Calculated properties

| Crystal | Symmetry | System | measured | Method | Remark | CBM effective mass [m₀] |
|---|---|---|---|---|---|---|
| RaLa2PdO5 | P4/mbm | - | - | r2SCAN | - | 7.50 |
| WO3 | P-421m | -2.4% uniaxial strain along [001] | unstrained WO3 (P21/c): electron mass 0.9 m_e (298 K, approximate value) | r2SCAN | doubtful: the cell's symmetry or starting geometry may have kept it from a lower structure | 0.44 |